Computed values

r2SCANh predicts that La₃N₇W₂ (space group Fmm2) has a V/N of 13.9 Å3/atom.